Calculated properties

Crystal; Symmetry; System; Theory; Average isomer shift relative to CaSnO3 or SnO2 [mm/s]
Mg3In2Sn6; P-1, #2; recoil-free γ-ray resonance absorption by tin-119; DFT-r2SCAN; 2.66
Sn4(C2O4)(PO4)2; P21/c; 119Sn Mössbauer spectrum; DFT-r2SCAN; 3.37
Ba2Pd4AgSn3; P-4m2, #115; recoil-free γ-ray resonance absorption by tin-119; DFT-r2SCAN; 1.93
YMg3Sn6; P21/m, #11; recoil-free γ-ray resonance absorption by tin-119; DFT-r2SCAN; 2.32
Sr2MgAg3Sn4; P-4m2, #115; recoil-free γ-ray resonance absorption by tin-119; DFT-r2SCAN; 2.04
SrRhSn4; Cmcm, #63; recoil-free γ-ray resonance absorption by tin-119; DFT-r2SCAN; 2.28
YMgSn3; Pbcm, #57; recoil-free γ-ray resonance absorption by tin-119; DFT-r2SCAN; 2.25
Sr2Au3Sn4Ge; P-4m2, #115; recoil-free γ-ray resonance absorption by tin-119; DFT-r2SCAN; 2.05